Calculated properties

With DFT (r2SCAN), we obtain for double perovskite Ba2LuSbO6 a cell volume V (Z = 4) of 585.2 Å³.
With DFT (r2SCAN), we obtain for orthorhombic FePSe (Pmn2_1, #31) a cell volume V (Z = 2) of 89.52 Å³ and a volume per atom of 14.92 Å³.
With DFT (r2SCAN), we obtain for Hf2InO (P63/mmc) a cell volume V of 132.2 Å³ and a number of atoms in the cell of 8.
With PET-MAD-S 1.6 (machine-learned potential), we obtain for cubic SiTi (Fm-3m, #225) a cell volume V of 129.3 Å³ and a number of atoms in the cell of 8.
With PET-MAD-S 1.6 (machine-learned potential), we obtain for hexagonal niobium monocarbide (P6_3/mmc, #194) a cell volume V of 45.72 Å³ and a number of formula units Z of 2.
With DFT (r2SCAN), we obtain for monoclinic titanium rhodium germanide (Ti2RhGe2) (C2/m, #12) a cell volume V (20 atoms) of 315.0 Å³.
With optPBE-vdW, we obtain for MgMnSn (P4/nmm) a cell volume V of 122.5 Å³, a number of atoms in the cell of 6 and a volume per atom of 20.41 Å³.
Calculations on trigonal titanium tantalum carbide (TiTa5C6) (P-3m1, #164) with DFT (PBEsol) yield a cell volume V (12 atoms) of 129.7 Å³.
With DFT (r2SCAN), we obtain for ScCu2 (Imma) a cell volume V (Z = 4) of 183.9 Å³.
Calculations on rhombohedral HfSeHBr (R3m, #160) with rVV10 yield a cell volume V (hexagonal axes, 12 atoms) of 231.1 Å³.
With MACE-MPA-0+D3(BJ) (machine-learned potential), we obtain for trigonal ordered Ge0.25Si0.75O2 (P3, #143) a cell volume V (12 atoms) of 194.8 Å³ and a volume per atom of 16.23 Å³.
Calculations on Ga5PAs4 (R3m) with DFT (r2SCAN) yield a cell volume V (hexagonal axes) of 666.3 Å³ and a number of atoms in the cell of 30.